{"compound": "Mg2PSe", "space_group": "Cm", "method": "DFT-r2SCAN", "n(P 3p) per atom summed over filled states": 4.5, "normalized first moment of the occupied P 3p projected density of states about the VBM [eV]": -2.48, "n(Se 4p) per atom summed over filled states": 5.4, "normalized first moment of the occupied Se 4p projected density of states about the VBM [eV]": -2.89}